Simulation summary

triclinic ordered Mo$_{0.75}$W$_{0.25}$O$_{3}$ (space group No. 1) by vdW-DF2 -> cell volume (16 atoms) 226.7 Å³, volume per atom 14.17 Å³
monoclinic V$_{20}$PTe$_{15}$ (space group No. 6) by PBEsol -> cell volume (Z = 1) 692.3 Å³
monoclinic ferrocene (C$_{10}$H$_{10}$Fe) by rVV10 -> cell volume 368.9 Å³, number of atoms in the cell 42
wolframite indium orthotantalate (space group No. 13) by r²SCANh -> cell volume (Z = 2) 144.0 Å³
monoclinic Cd$_{2}$NiMnO$_{4}$ (space group No. 13) by r²SCAN+U -> cell volume (16 atoms) 184.2 Å³
cubic InLiSn (space group No. 216) by PET-OMat-S (machine-learned potential) -> cell volume 281.2 Å³, number of atoms in the cell 12
tetragonal Al$_{2}$CH$_{2}$ (space group No. 119) by PBEsol -> cell volume 126.7 Å³, number of atoms in the cell 10, volume per atom 12.67 Å³
rhombohedral YSbO$_{3}$ (space group No. 160) by PBE0 -> cell volume (hexagonal axes, 15 atoms) 266.0 Å³, volume per atom 17.74 Å³
A15 Mo$_{3}$Ge by MACE-MPA-0 (machine-learned potential) -> cell volume (8 atoms) 122.6 Å³
K2Bi2O2SSe (space group P4mm) by r²SCAN+D3(BJ) -> cell volume (8 atoms) 168.1 Å³, volume per atom 21.01 Å³
orthorhombic Ru$_{5}$NiAl$_{6}$ (space group No. 65) by PBEsol -> cell volume (Z = 2) 310.8 Å³, volume per atom 12.95 Å³
β-sodium azide by r2SCAN -> cell volume (hexagonal axes) 170.9 Å³, number of formula units Z 3
HfZrGe2O8 (space group I-4) by r2SCAN -> cell volume 249.1 Å³, number of atoms in the cell 24
HfZrAg2 (space group P4mm) by LAK -> cell volume 83.61 Å³, number of formula units Z 1
SrHOI (space group P63mc) by MACE-MPA-0 (machine-learned potential) -> cell volume 187.1 Å³, number of atoms in the cell 8
tetragonal zinc tin nitride (space group No. 115) by HSE06 -> cell volume 53.72 Å³, number of formula units Z 1
hexagonal MoW$_{6}$Co (space group No. 187) by MACE-MPA-0 (machine-learned potential) -> cell volume (8 atoms) 125.2 Å³
Cu2TiWO6 (space group R3) by PET-OMAD-S (machine-learned potential) (remark: doubtful) -> cell volume (hexagonal axes) 308.7 Å³, number of atoms in the cell 30
tetragonal SrZnGa$_{3}$ (space group No. 119) by r2SCAN -> cell volume (10 atoms) 203.7 Å³
rhombohedral ordered Cd$_{0.4}$Zn$_{0.6}$O (space group No. 166) by PET-MAD-S 1.6 (machine-learned potential) -> cell volume (hexagonal axes) 328.9 Å³, number of atoms in the cell 30, volume per atom 10.96 Å³
tetragonal Ti$_{5}$NbBi$_{2}$ (space group No. 115) by r2SCAN -> cell volume (Z = 1) 150.6 Å³
Ti4Co7Al6 (space group Im-3m) by PBEsol -> cell volume (34 atoms) 440.2 Å³, volume per atom 12.95 Å³
Ir2GeSi (space group P21/m) by r2SCAN -> cell volume (8 atoms) 119.4 Å³
rhombohedral LiCr$_{2}$IO$_{6}$ (space group No. 146) by PBEsol -> cell volume (hexagonal axes) 317.8 Å³, number of formula units Z 3